DFT results

Cu<sub>27</sub>Pb<sub>2</sub>Sn<sub>24</sub>Sb<sub>4</sub> (space group C2/m) was studied in DFT-r2SCAN, where its cell volume equals 2215 Å³ and its number of formula units Z equals 2. BaSrNi<sub>2</sub>Zn<sub>2</sub>Ge<sub>4</sub> (space group C222) was studied in DFT-PBEsol, where its cell volume equals 376.9 Å³, its number of formula units Z equals 2 and its volume per atom equals 18.84 Å³. Within PBE+D3(BJ), AlB<sub>4</sub>P<sub>5</sub> (space group Cm) is found to have a cell volume (20 atoms) of 259.3 Å³. TlAlSb<sub>2</sub> (space group P-4m2) was studied in DFT-r2SCAN, where its cell volume equals 132.6 Å³ and its number of atoms in the cell equals 4. In<sub>2</sub>GaAlO<sub>6</sub> (space group P-6m2) was studied in DFT (LDA), where its cell volume (10 atoms) equals 110.4 Å³ and its volume per atom equals 11.04 Å³. Within DFT-r2SCAN, Al<sub>3</sub>PNSb (space group P3m1) is found to have a cell volume (12 atoms) of 232.2 Å³. PbCuOF (space group P4/nmm) was studied in revPBE, where its cell volume equals 118.3 Å³, its number of formula units Z equals 2 and its volume per atom equals 14.79 Å³. Ti<sub>2</sub>CSi (space group Imm2) was studied in r2SCAN+rVV10+SOC, where its cell volume (Z = 2) equals 97.48 Å³.